tetragonal CdBe₂Ge₅As₂Te₂ (space group P-4m2)
functional: r2SCAN+rVV10
unit cell volume (Z = 1): 278.8 Å³

orthorhombic Ti₂VHfN₄ (space group Pmm2)
functional: HSE06 hybrid DFT
unit cell volume (Z = 1): 77.48 Å³

orthorhombic Sc₂Si₃ (space group Imm2)
functional: rSCAN
unit cell volume: 181.3 Å³
number of atoms in the cell: 10

orthorhombic In₆AgZnAu₄Y₄Sr₂ (space group Imm2)
functional: SevenNet-l3i5 (machine-learned potential)
unit cell volume: 877.9 Å³
number of formula units Z: 2

tetragonal RhMoZrHf (space group P4mm)
functional: DFT (PBEsol)
unit cell volume (4 atoms): 69.61 Å³

NaCuCl2 (space group P3m1)
functional: PET-OMat-S+D3(BJ) (machine-learned potential)
unit cell volume (4 atoms): 91.27 Å³
volume per atom: 22.82 Å³

tetragonal Ga₂MgTe₄ (space group I-4)
functional: rev-vdW-DF2
unit cell volume (14 atoms): 452.9 Å³

FeAlO2F2 (space group I41md)
functional: r2SCAN+rVV10
unit cell volume (24 atoms): 243.1 Å³
volume per atom: 10.13 Å³

hexagonal Pt₉Fe (space group P-6m2)
functional: DFT (PBE)
unit cell volume (Z = 1): 154.2 Å³

monoclinic SrGe₄O₉ (space group C2)
functional: rigid-ion Morse (force field)
unit cell volume (Z = 2): 370.6 Å³

tetragonal La₂O₂Te (space group I4/mmm)
functional: HSE06 hybrid DFT
unit cell volume: 223.0 Å³
number of atoms in the cell: 10

CuSbTe2 (space group R3m)
functional: DFT (PBE)
unit cell volume (hexagonal axes): 391.1 Å³
number of atoms in the cell: 12
volume per atom: 32.59 Å³